Simulation summary

Compound	Symmetry	Method	Result
Pb₁₅TiO₁₇	Pmm2, no. 25	r2SCAN and r2SCAN+rVV10	static dielectric constant 18.2
tusionite (MnSn(BO₃)₂)	-	hybrid DFT (HSE06)	calculated least direct gap 4.14 eV; calculated band gap with spin-orbit coupling 4.14 eV